First-principles data

DFT (r2SCAN) gives ScFe3B2 (space group P6/mmm) (remark: the magnetic order is undecided) a magnetic moment of 0.78 μB per atom.
DFT (r2SCAN) predicts that SrAuGa3 (space group Cmcm) has a DOS at the Fermi level (SOC included) of 0.33 per eV per atom.
optB86b-vdW predicts that PbSe (lead monoselenide) (space group Cmcm) has an energy barrier for interlayer sliding of 3.85 meV/Å² and an interlayer slip barrier (harder-to-shear interface if there are two) of 3.85 meV/Å².
r2SCAN+D4 predicts that HgAs (space group P-3m1) has a crystal density of 8.36 g/cm^3.